DFT results

SrMg3Ga (P21/m) | r2SCAN meta-GGA | nearest neighbours (Mg–Ga): 2.79 Å | nearest neighbours (Sr–Ga): 3.29 Å
trigonal VWSe2Te2 (No. 156) | rVV10 | lowest optical phonon at the zone centre (negative if imaginary): 21.49 cm⁻¹
cubic Pb2MnTeO6 (No. 225) | PET-OMat-S (machine-learned potential) (remark: not the ground state) | lowest optical phonon at the zone centre (negative if imaginary): -142.3 cm⁻¹
trigonal Mn2Rh3Bi (No. 164) | GGA-PBEsol | net magnetic moment: 1.54 μB per atom
beta-SnB4O7, C atom occupying an O lattice site (C_O), 4b (0.22, 0.87, 0.27) | r2SCAN with HSE06 band edges (remark: further charges may be stable) | unpaired electrons (charge 0): 0.00 | unpaired electrons (charge -1): 1 | unpaired electrons (charge -2): 0.00
orthorhombic Si2Se (No. 63) | HSE06+D3 | net magnetic moment: 0.00 μB per atom
orthorhombic BaMg15Se8S8 (No. 42), without spin polarization | r2SCANh | volume: 25.3 Å³ per atom
monoclinic LuMoO4I (No. 12) | GGA-PBEsol | lowest optical phonon at the zone centre (negative if imaginary): 31.01 cm⁻¹
monoclinic CuMnFeO3 (No. 11) | r2SCAN meta-GGA | volume: 11.3 Å³ per atom
orthorhombic TiMo5IrAg (No. 25), Pb atom occupying an Ag lattice site (Pb_Ag), 1 of 4 replaced | r2SCAN meta-GGA | density of states within about 0.4 eV of the Fermi level: 0.935 states/eV per atom
Y3Rh2PdIn3 (P-62m), (10-10) surface, 6.5 Å film | rev-vdW-DF2 | work function: 3.47 eV
Sr2NBr(0001)/CdTe(110) heterojunction | r2SCAN+rVV10 with HSE06 band edges | valence offset (film less substrate): -0.10 eV | conduction offset (film less substrate): 1.49 eV
SrGe2O5 (Cmce) | r2SCAN meta-GGA | mean on site force constant (Sr): 88 N/m | mean on site force constant (Ge): 500 N/m | mean on site force constant (O): 255 N/m
monoclinic Eu5O4(SeO3)2I3 (No. 12) | r2SCAN meta-GGA | magnetisation: 0.91 T | spin polarisation at Fermi level: 99 %
orthorhombic CsAgNpS3 (No. 63), at a temperature of 300 K | r2SCAN+rVV10 | lattice thermal conductivity within one 100 nm grain (a): 2.9 W/(m K) | lattice thermal conductivity within one 100 nm grain (b): 0.74 W/(m K) | lattice thermal conductivity within one 100 nm grain (c): 2.0 W/(m K)
tetragonal Y3Si2C2 (No. 139) | HISS | density of states within about 0.2 eV of the Fermi level: 0.403 states/eV per atom
tetragonal SrNi4Ge6 (No. 121) | r2SCAN meta-GGA | permittivity at 633 nm (ε1): 3.7 | permittivity at 633 nm (ε2): 25
orthorhombic Ru5Ir3 (No. 65) | r2SCAN meta-GGA | resistivity times mean free path along worst axis: 4.51 ×10⁻¹⁶ Ω m²
triclinic C18H10CrO5 (No. 2) | r2SCAN+rVV10 | electron density of states mass: 4.1 m_e | effective density of conduction states at 300 K: 2.1e+20 per cm³ | distance to the next conduction band: 0.25 eV | hole density of states mass: 19 m_e | effective density of valence states at 300 K: 2.1e+21 per cm³ | distance to the next valence band: 0.02 eV
Sr on CdSe(0001) | r2SCAN meta-GGA | interface energy: -3.84 J/m²
tetragonal GdAu2Si2 (No. 129) | HSE06 hybrid DFT | density of states within about 0.2 eV of the Fermi level: 0.236 states/eV per atom | spin polarisation near the Fermi level: 5.62 % | largest spin moment on one atom: 7.097 μB
tetragonal Pd2RhSn (No. 123) | r2SCAN meta-GGA | width of hyperbolic range: 0.00 eV | mean interband ε2 from 800 to 2500 nm: 34
orthorhombic ZnBeSe2 (No. 31) | GW (G0W0 from r2SCAN) | computed band gap: 3.89 eV
monoclinic Ca3B2S6 (No. 15) | r2SCAN meta-GGA | bulk modulus: 45 GPa